DFT results

| crystal | space group | case | method | remark | result |
|---|---|---|---|---|---|
| YCoC | P4_2/mmc | - | DFT-r2SCAN | - | heat of formation -0.37 eV per atom |
| Sr2YNi2GaO7 | Ima2 | - | r²SCAN+U | - | E above hull 51 meV per atom; D_calc 5.51 g/cm^3 |
| Ca6Ag5Ga | Cmmm | - | DFT-r2SCAN | - | heat of formation -0.31 eV per atom |
| Ni4GeSi3 | P2_1/m | neutral Ge vacancy (V_Ge), Ge-rich | DFT-r2SCAN | - | energy of formation with atoms fixed at their unrelaxed positions 1.67 eV; total magnetic moment change ΔM 0.0 Bohr magnetons |
| Cu2MoO4 | Fd-3m | conduction-band electrons | r²SCAN + spin-orbit coupling | The undoped crystal's own electrons and holes change the coefficient by 10 μV/K or more up to 10¹⁹ per cm³ at 900 K, and the second set's often at heavier doping and lower temperature too. Those values hang on the gap, and on giving electrons and holes the same relaxation time. r2SCAN usually makes a gap too narrow. HSE06 gives these bands a gap of 1.94 eV | absolute Seebeck coefficient S(T = 600 K) at doping level N = 1e+18 cm⁻³ -822 μV K⁻¹; absolute Seebeck coefficient S(T = 600 K) at doping level N = 1e+19 cm⁻³ -630 μV K⁻¹; absolute Seebeck coefficient S(T = 600 K) at doping level N = 1e+20 cm⁻³ -433 μV K⁻¹; absolute Seebeck coefficient S(T = 600 K) at doping level N = 1e+21 cm⁻³ -243 μV K⁻¹ |
| LiInVCl6 | P-31c | - | r²SCAN+U shifted to the HSE06 gap | - | photon energy hν at the 1 per micron onset of direct absorption 3.14 eV; theoretical absorption edge offset above Eg 0.21 eV; photon energy hν at the 10 per micron onset of direct absorption 3.22 eV; direct optical absorption coefficient α at λ = 589 nm 0.00 per μm; ideal solar cell efficiency η (thickness L = 0.5 μm, direct absorption) 2.1 % |
| Ca2TiO4 | Pnma | Li at the Ca position (Li_Ca), site 4a at 0 0 0 | r²SCAN with HSE06 band edges | further charges may be stable | zero-phonon line for electron capture in charge state 0 4.38 eV; relaxation energy E_rel (electron capture, initial charge 0) 0.96 eV; average phonon energy ⟨ħω⟩ for electron trapping at a defect of charge 0 66 meV; lower bound to the Huang-Rhys S factor for electron capture at a centre in charge state 0 14.6; classical electron capture barrier ΔEb (initial charge 0) 3.03 eV; peak photon energy emitted if electron capture by the 0 charge state is radiative 3.42 eV |
| BiAlS2 | C2/c | - | DFT-r2SCAN | - | phonon free energy at 50 K 39 meV per atom; phonon free energy at 100 K 34 meV per atom; phonon free energy at 200 K 16 meV per atom; phonon free energy at 298 K -12 meV per atom; phonon free energy at 600 K -139 meV per atom; phonon free energy at 1000 K -366 meV per atom |
| Bi6O8S | R-3 | (10-14) surface | DFT-r2SCAN | - | surface formation energy 0.30 J m-2 |
| TlPd2F5 | Imma | - | DFT-r2SCAN | - | mean atomic volume 16.1 Å3/atom |
| Zr2VC3 | P4/mmm | on the lattice of Ta2VC3 | HISS | - | theoretical band-gap energy 0.00 eV |
| La3Ni3Sb4 | I-43d | - | DFT-r2SCAN | - | mean net atomic charge of La from Bader analysis 1.47 e; mean net atomic charge of Ni from Bader analysis -0.49 e; mean net atomic charge of Sb from Bader analysis -0.73 e |
| V2SiO4 | Pnma | - | r²SCAN+U | - | electric field gradient (EFG) Vzz at silicon nuclei -1.80 ×10²¹ V/m²; (Vxx − Vyy)/Vzz at the Si site 0.53 |
| Mg2Zn4S5Te | P3 | - | DFT-r2SCAN | - | unit-cell edge length a 6.875 Å; c-axis lattice parameter 6.424 Å; D_calc 3.777 g/cm^3; ⟨dNN⟩ 2.383 Å |
| Al2Te5 | C2/c | - | r²SCAN+rVV10 | - | interlayer sliding barrier 1.15 meV/Å^2; barrier height for layer gliding (at the higher-barrier gap where there are two) 1.15 meV/Å^2 |
| C7H6N6O2 | P-1 | - | r²SCAN+rVV10 | - | effective mass of holes at an angle of 5° to [01−1] 4.6 m0; effective mass of holes at an angle of 18° to [101] 28 m0 |